| Formula | Symmetry | Case | Method | Result |
|---|---|---|---|---|
| Y₂ScInS₆ | #146 | point defect Sn_In | r2SCAN with HSE06 band edges | FWHM at 300 K of the luminescence from hole capture by a centre of charge 0 0.38 eV |
| tin(IV) iodate (Sn(IO₃)₄) | #2 | point defect Al_Sn | r2SCAN+rVV10 with HSE06 band edges | luminescence band width at 300 K for capture of an electron by the defect with charge 0 0.69 eV |